{"formula": "orthorhombic Sr2MgBi2", "sg": "Cmc2_1", "xc": "r²SCAN+rVV10 and r²SCAN", "elastic stiffness constant C44 [GPa]": 15.6, "elastic stiffness constant C55 [GPa]": 27.0, "elastic stiffness constant C66 [GPa]": 30.4}
{"formula": "orthorhombic TmCuS2", "sg": "Pnma", "xc": "DFT-r2SCAN", "elastic stiffness constant C11 [GPa]": 119, "elastic stiffness constant C12 [GPa]": 49.6, "elastic stiffness constant C13 [GPa]": 63.2, "elastic stiffness constant C22 [GPa]": 142, "elastic stiffness constant C23 [GPa]": 51.7, "elastic stiffness constant C33 [GPa]": 144}
{"formula": "Cr4Mn5", "sg": "I4/mmm", "xc": "DFT-r2SCAN", "remark": "elastically unstable", "elastic stiffness constant C11 [GPa]": 88.4, "elastic stiffness constant C12 [GPa]": 116, "elastic stiffness constant C13 [GPa]": 45.4, "elastic stiffness constant C33 [GPa]": 194, "elastic stiffness constant C44 [GPa]": 85.5, "elastic stiffness constant C66 [GPa]": 92.5}
{"formula": "orthorhombic Zr7Ni10", "sg": "Cmce", "xc": "DFT-r2SCAN", "elastic stiffness constant C44 [GPa]": 54.2, "elastic stiffness constant C55 [GPa]": 45.7, "elastic stiffness constant C66 [GPa]": 39.5}
{"formula": "orthorhombic Sr2CuF6", "sg": "Cmce", "xc": "DFT-r2SCAN", "elastic stiffness constant C11 [GPa]": 137, "elastic stiffness constant C12 [GPa]": 53.9, "elastic stiffness constant C13 [GPa]": 53.8, "elastic stiffness constant C22 [GPa]": 105, "elastic stiffness constant C23 [GPa]": 50.4, "elastic stiffness constant C33 [GPa]": 105}
{"formula": "triclinic C10H7NS", "sg": "P-1", "xc": "r²SCAN+rVV10", "elastic stiffness constant C24 [GPa]": -1.0, "elastic stiffness constant C25 [GPa]": 2.1, "elastic stiffness constant C26 [GPa]": 1.3, "elastic stiffness constant C34 [GPa]": 6.8, "elastic stiffness constant C35 [GPa]": -2.8, "elastic stiffness constant C36 [GPa]": -3.1}
{"formula": "monoclinic KBPO4F", "sg": "Cc", "xc": "DFT-r2SCAN", "elastic stiffness constant C11 [GPa]": 86.7, "elastic stiffness constant C12 [GPa]": 32.8, "elastic stiffness constant C13 [GPa]": 17.1, "elastic stiffness constant C22 [GPa]": 130, "elastic stiffness constant C23 [GPa]": 16.3, "elastic stiffness constant C33 [GPa]": 52.0}
{"formula": "hexagonal Rb2Se2", "sg": "P-62m", "xc": "r²SCAN+rVV10 and r²SCAN", "elastic stiffness constant C11 [GPa]": 29.4, "elastic stiffness constant C12 [GPa]": 17.0, "elastic stiffness constant C13 [GPa]": 11.4, "elastic stiffness constant C33 [GPa]": 19.7, "elastic stiffness constant C44 [GPa]": 10.4}
{"formula": "tetragonal Al2SbAs", "sg": "P-4m2", "xc": "r²SCAN+rVV10 and r²SCAN", "elastic stiffness constant C11 [GPa]": 123, "elastic stiffness constant C12 [GPa]": 25.9, "elastic stiffness constant C13 [GPa]": 48.7, "elastic stiffness constant C33 [GPa]": 100, "elastic stiffness constant C44 [GPa]": 47.8, "elastic stiffness constant C66 [GPa]": 25.9}
{"formula": "orthorhombic Y3Ag3Al8", "sg": "Immm", "xc": "DFT-r2SCAN", "elastic stiffness constant C11 [GPa]": 155, "elastic stiffness constant C12 [GPa]": 69.7, "elastic stiffness constant C13 [GPa]": 46.4, "elastic stiffness constant C22 [GPa]": 129, "elastic stiffness constant C23 [GPa]": 63.7, "elastic stiffness constant C33 [GPa]": 153}
{"formula": "monoclinic MnCrTeO6", "sg": "C2/c", "xc": "r²SCAN+U", "elastic stiffness constant C46 [GPa]": 32.3}
{"formula": "LaCu2Zn5", "sg": "Immm", "xc": "DFT-r2SCAN", "elastic stiffness constant C44 [GPa]": 16.2, "elastic stiffness constant C55 [GPa]": 33.2, "elastic stiffness constant C66 [GPa]": 47.2}